{"compound": "V2Co4PtGeSi4", "space_group": "I4mm", "system": "at 5 GPa", "method": "PBEsol+DMFT", "linear specific heat coefficient γ [mJ/(mol K²)]": 49.24}